At the r2SCAN level, hexagonal beryllium sulfide (space group P63mc) shows a highest polar longitudinal frequency of 674 cm-1.

At the r2SCAN level, rhombohedral MgO6PdSr3 (space group R-3c) shows a highest polar longitudinal frequency of 650 cm-1.

At the r2SCAN and r2SCAN+rVV10 level, trigonal AsGaSiTe (space group P3m1) shows a highest polar longitudinal frequency of 437 cm-1.

According to r2SCAN, clinocervantite (antimony tetroxide) has a highest polar longitudinal frequency of 797 cm-1.

According to r2SCAN, hexagonal Cl3NPr4S3 (space group P63mc) has a highest polar longitudinal frequency of 541 cm-1.

According to r2SCAN, RbVO2(SO4) (space group P212121) has a highest polar longitudinal frequency of 1311 cm-1.

According to r2SCAN, monoclinic AsBaO6V (space group P21/c) has a highest polar longitudinal frequency of 993 cm-1.

According to r2SCAN and r2SCAN+rVV10, hexagonal Ba4I6O (space group P63mc) has a highest polar longitudinal frequency of 318 cm-1.